Q: What does PBEsol give for Pt5Pd4 (Immm)?
A: The cell volume V is 265.8 Å³, the number of formula units Z is 2 and the volume per atom is 14.76 Å³.

Task: estimate the HSE06 result for Tl₂MnSnTe₄ (I4̄2m) (remark: not the ground state).
Answer: cell volume V 534.7 Å³ and number of atoms in the cell 16

Task: estimate the r2SCAN result for LaCuSiS4 (I-4).
Answer: cell volume V 302.8 Å³ and number of atoms in the cell 14

Task: estimate the PBEsol result for Mo₄Cr (I4/m).
Answer: cell volume V (Z = 2) 145.6 Å³

Task: estimate the PBE0 result for GdY₇Si₈O₂₈ (P1).
Answer: cell volume V (Z = 1) 568.9 Å³

Q: What does r2SCAN give for RbSrCl₃ (P4/mbm)?
A: The cell volume V is 340.6 Å³, the number of atoms in the cell is 10 and the volume per atom is 34.06 Å³.

Q: What does r2SCAN+rVV10 give for Hf₂CuNi₃Al₂ (P4̄m2)?
A: The cell volume V (8 atoms) is 110.9 Å³.

Task: estimate the r2SCAN result for Y₃B (Pmma).
Answer: cell volume V (Z = 12) 1244 Å³ and volume per atom 25.91 Å³